First-principles data

1. K2Th2S5 (space group Cmce): r2SCAN+rVV10 shifted to the HSE06 gap refractive index along the a axis at 589 nm 2.33, refractive index n along [010] at λ = 589 nm 2.65, refractive index along the c axis at 589 nm 2.65
2. KMo(SO4)2 (space group P-3): r2SCAN+U shifted to the HSE06 gap no(589 nm) 1.70, refractive index along the c axis at 589 nm 1.72
3. CsFeF4 (space group P4/nmm): r2SCAN+U shifted to the HSE06 gap no(589 nm) 1.57, refractive index along the c axis at 589 nm 1.60
4. TbAgSe2 (space group I41md): r2SCAN shifted to the HSE06 gap no(589 nm) 3.10, refractive index along the c axis at 589 nm 2.94
5. Nd2(C2O4)(HPO3)2·4H2O (space group P-1): r2SCAN shifted to the HSE06 gap refractive index for 589 nm light polarised at an angle of 47° to the b-axis 1.54, refractive index for 589 nm light polarised at an angle of 43° to the b-axis 1.61, 589 nm refractive index for polarization 38° off the c-axis 1.65
6. Cu2Mn3Sn(PO4)6 (space group P1): r2SCAN+U shifted to the HSE06 gap refractive index at 589 nm approximately along c* 1.91, refractive index for 589 nm light polarised at an angle of 52° to the b-axis 2.05, refractive index at 589 nm for light polarized at 24° to a 2.13
7. YIn2GaBr6 (space group R3): r2SCAN+rVV10 shifted to the HSE06 gap no(589 nm) 2.25, refractive index along the c axis at 589 nm 2.17
8. NiS2O6F2 (space group P-3): r2SCAN+U+rVV10 shifted to the HSE06 gap no(589 nm) 1.61, refractive index along the c axis at 589 nm 1.54